Simulation summary

## orthorhombic Cd1 Hg2 Te3 (space group No. 22)
Stillinger-Weber (force field) results
remark: doubtful: it relaxed to a cell whose proportions differ from the given one's by over 8%
cell volume V: 676.4 Å³
number of atoms in the cell: 24

## tetragonal Ge1 Mg2 Sb4 Si1 (space group No. 82)
PET-OMat-S (machine-learned potential) results
volume of the unit cell: 508.3 Å³
number of atoms in the cell: 16

## rhombohedral Ba3 Ge2 O9 Si1 (space group No. 166)
DFT-r2SCAN results
volume of the conventional unit cell (hexagonal axes, Z = 3): 574.4 Å³

## Ti47TaIn16 (space group Cm)
DFT-r2SCAN results
unit cell volume (128 atoms): 2342 Å³

## orthorhombic Sn (space group No. 74)
DFT-PBEsol results
cell volume (4 atoms): 107.5 Å³

## cubic C1 Ni2 Ta4 (space group No. 227)
DFT-r2SCAN results
volume of the conventional unit cell: 1567 Å³
number of atoms in the cell: 112
volume per atom: 13.99 Å³

## orthorhombic Fe1 Ge4 Y2 (space group No. 38)
DFT-r2SCAN results
cell volume V (14 atoms): 275.4 Å³

## tetragonal Ag1 O4 Re1 (space group No. 88)
DFT-r2SCAN results
unit-cell volume (24 atoms): 334.3 Å³
volume per atom: 13.93 Å³

## monoclinic Co1 Ni2 Pd1 Si8 (space group No. 8)
DFT-PBEsol results
cell volume: 323.6 Å³
number of atoms in the cell: 24

## tetragonal Fe4 Nb2 Sc2 Si7 (space group No. 139)
DFT-PBE results
unit cell volume: 822.0 Å³
number of formula units Z: 4

## SnMgO2 (space group P4mm)
DFT (LDA) results
cell volume: 66.96 Å³
number of atoms in the cell: 4

## monoclinic S2 Se1 Sn4 Te1 (space group No. 6)
r2SCAN+rVV10 results
cell volume V: 219.7 Å³
number of formula units Z: 1

## tetragonal Co2 Ge2 Pr1 (space group No. 139)
DFT-r2SCAN results
volume of the unit cell (Z = 2): 169.0 Å³
volume per atom: 16.90 Å³

## NiPt3Al8 (space group Pm-3m)
DFT (LDA) results
conventional cell volume (12 atoms): 194.9 Å³

## tetragonal Co1 O4 Ru1 (space group No. 109)
r2SCAN+U results
conventional cell volume (24 atoms): 229.2 Å³

## monoclinic Cd3 Hg1 S4 (space group No. 8)
SevenNet-l3i5 (machine-learned potential) results
cell volume V: 423.6 Å³
number of formula units Z: 2